Compound  Symmetry  Method  Result
N5 Ti4  I4/m, no. 87  PET-OMat-S (machine-learned potential)  cell volume 185.8 Å³; number of formula units Z 2; volume per atom 10.32 Å³
δ-TiN  -  PW91  conventional cell volume 77.21 Å³; number of formula units Z 4; volume per atom 9.651 Å³
Rb2Pb(SeO3)2  R-3m  r2SCAN+rVV10  unit-cell volume (hexagonal axes) 611.2 Å³; number of formula units Z 3
Br1 Cl14 P3  I4/m, no. 87  r2SCAN+D4  conventional cell volume (36 atoms) 924.8 Å³
AlW4Mo5  P4/mmm  DFT (r2SCAN)  cell volume V (Z = 1) 157.1 Å³; volume per atom 15.71 Å³
R-Nb2O5  C2/m  DFT (r2SCAN)  cell volume (Z = 2) 196.4 Å³
Li1 Na5 O3  P-3m1, no. 164  DFT (r2SCAN)  cell volume (Z = 2) 233.6 Å³
As1 F5 Na2  I4mm, no. 107  DFT (PBEsol)  cell volume V 220.0 Å³; number of atoms in the cell 16